First-principles data

Ca2RuB10 [Pbam]
functional: r²SCAN
Ca 3d projected DOS at the Fermi level (states/eV per Ca atom): 0.11
Ru 4d projected DOS at the Fermi level (states/eV per Ru atom): 0.64
B 2p projected DOS at the Fermi level (states/eV per B atom): 0.18

BaAg2SnSe4 [I222], Ba vacancy, in the growth that favours it most
functional: r2SCAN+rVV10 with HSE06 band edges
defect formation energy of the 0 charge state for E_F at the valence band edge: 0.41 eV
defect formation energy of the -1 charge state for E_F at the valence band edge: 0.44 eV
defect formation energy of the -2 charge state for E_F at the valence band edge: 0.57 eV

Ba-Pt-In compound BaPt4In6 [P-6m2]
functional: r²SCAN
shear modulus G: 39.8 GPa
Young modulus: 106 GPa
Poisson coefficient: 0.33
crystallographic density D_x: 11.3 g cm⁻³
inverse volume compressibility: 106 GPa
elastic anisotropy index Aᵁ: 0.03

Ti-Pd-Cu compound Ti2PdCu [P4/mmm]
functional: r²SCAN
net magnetization: 0.00 Bohr magnetons per atom

TiBr2F [Immm]
functional: r2SCAN+U+rVV10
average Bader volume of Ti: 9.5 Å³
average Bader volume of Br: 34.6 Å³
average Bader volume of F: 14.0 Å³

Pca21 HfO2(100) on Pnna GeAsSe(001)
functional: r2SCAN+rVV10 with HSE06 band edges
valence band discontinuity ΔE_v (positive if higher in the film): -1.85 eV
conduction band discontinuity ΔE_c (positive if higher in the film): 1.91 eV

V-W compound VW2 [Fmmm]
functional: r²SCAN
absorption cross section per unit volume of a small sphere in water from 400 to 700 nm: 11 μm²/μm³
absorption cross section per unit volume of a small sphere in water from 700 to 1350 nm: 4.3 μm²/μm³

BaSrZnS3 (barium strontium zinc sulfide) [Pnma]
functional: r2SCAN with spin–orbit coupling
SOC-induced valence-band spin splitting: 0.00 meV
linear-in-k valence-band spin-splitting parameter: 0.00 eV Å
conduction-band spin splitting: 0.00 meV
SOC-induced spin-splitting parameter α (conduction band): 0.00 eV Å

Sc3RuPt2Ge3 [Amm2]
functional: r²SCAN
unscreened Drude plasma energy: 3.70 eV
minimum unscreened ħω_p over polarizations: 1.81 eV
ħω of the lowest plasmon: 16.87 eV
percentage of solar radiation absorbed by an opaque slab: 48 %
visible light transmittance of a 10 nm film: 28 %
hyperbolic bandwidth: 0.08 eV

La2MnCuAs2O2 [P-4m2]
functional: r2SCAN with spin–orbit coupling
MCA constant: -0.15 MJ/m³
E_MAE: -0.14 meV per magnetic atom
magnetic polarization J (spin only): 0.31 T

Pd-Ni-Sn compound Pd2NiSn [Fm-3m]
functional: v2-sregTM
density of electronic states g(E) within roughly 0.2 eV on either side of the Fermi level: 0.588 states/eV per atom
mean Fermi speed: 5.904 10⁵ m/s

tetragonal ZrO2(100) grown on Ba4Sb2O(001), fit 2
functional: r2SCAN+rVV10
W_sep: 1.23 J/m^2
shortest interfacial contact distance: 2.64 Å
dipole-induced potential shift at the interface: -0.297 eV

delta-gadolinium pyrosilicate [Pnma], evaluated at temperature T = 300 K
functional: r²SCAN
lattice component of thermal conductivity (κ_l): 4.8 W/m-K
monoisotopic lattice thermal conductivity: 4.8 W/m-K
lattice thermal conductivity of a polycrystal with 100 nm grains: 3.0 W/m-K
thermal diffusivity α (lattice only): 2.2 mm²/s
volumetric heat capacity at constant volume: 2.18 MJ/(m³ K)
heat-capacity-weighted phonon–phonon linewidth in per cent of frequency: 1.8

Ge2SiS4 [P2_1/c]
functional: r2SCAN and r2SCAN+rVV10
ion-clamped dielectric constant: 6.22
ionic contribution to the dielectric constant: 5.44
refractive index n: 2.49
birefringence: 0.154
optical reflectivity at photon energies below E_g: 0.183
α_el: 24.7 Å³ per formula unit

Zr3GeO8 [P-43m]
functional: r²SCAN
a-axis lattice thermal conductivity at 300 K (r2SCAN, phonon BTE): 7.63 W/m-K
lattice thermal conductivity along the b axis at 300 K (BTE, r2SCAN): 7.63 W/m-K
lattice contribution to the c-axis thermal conductivity at 300 K from Boltzmann transport theory at the r2SCAN level: 7.63 W/m-K
r2SCAN BTE mean free path Λ_50 at 50% thermal conductivity accumulation at 300 K: 24.7 nm
r2SCAN-BTE orientationally averaged lattice thermal conductivity at 300 K in the isotopically pure limit: 7.71 W/m-K
four-phonon scattering fraction for heat-carrying modes at 300 K from the Boltzmann transport equation with r2SCAN: 4.0 %

RuTlTeO6(11-20) slab [P312], film thickness 7.9 Å
functional: HISS
largest local magnetic moment (spin contribution): 1.790 μ_B